Task: estimate the r²SCAN+rVV10 result for PbSe2 (Pa-3).
Answer: modulus of rigidity 7.7 GPa, tensile modulus 21.7 GPa, transverse contraction ratio 0.42, D_calc 6.56 g/cm^3, B 43.2 GPa and universal elastic anisotropy index 1.2

Task: estimate the DFT-HSE06 result for Co3Ir (Imm2).
Answer: calculated bandgap 0.0 eV

Task: estimate the DFT-r2SCAN result for Sr2Pt2Zn (Immm).
Answer: average volume per atom 23 Å³ per atom

Q: What does DFT-r2SCAN give for Rb2CaTa2O7 (I4/mmm)?
A: The r2SCAN band gap without spin-orbit coupling is 2.59 eV.

Task: estimate the DFT-r2SCAN result for Ti2Fe3Sb2 (R3m).
Answer: bulk modulus B 86 GPa

Q: What does PBEsol+DMFT give for TiNiAl2 (P4/mmm)?
A: The highest long-lived on-site d-electron moment in the paramagnetic (PM) phase is 0.247 μ_B, the largest unscreened (instantaneous) d-shell local moment is 1.656 μ_B and the quasi-particle mass in units of the bare band mass is 1.250.

Q: What does DFT-HSE06 give for FeNiAl2 (P4/mmm)?
A: The density of electronic states g(E) within roughly 0.2 eV on either side of the Fermi level is 0.217 states/eV per atom and the mean Fermi velocity ⟨vF⟩ is 8.078 10⁵ m/s.

Task: estimate the DFT-r2SCAN result for Sr4AgInTe2O12 (P-1).
Answer: average volume per atom 14 Å³ per atom

Q: What does DFT-HSE06 give for NaHoTi2O6 (Pmn21) (remark: 4f levels left out)?
A: The calculated bandgap is 4.1 eV.

Task: estimate the DFT-HSE06 result for K2LaAgI6 (P-3m1).
Answer: electron band mass 0.68 m_e

Q: What does DFT-HSE06 give for KZn4As3 (R-3m)?
A: The calculated bandgap is 0.7 eV.

Q: What does r²SCAN+rVV10 give for glassy boron silicon phosphorus oxide (B0.45Si0.32P0.23O1.89) (remark: a learned potential made the glass; the cells have voids; this method failed its lab check; its conductivities tend to be low)?
A: The Allen-Feldman thermal conductivity at 300 K is 0.712 W m⁻¹ K⁻¹ and the thermal diffusivity α at 300 K is 0.417 mm²/s.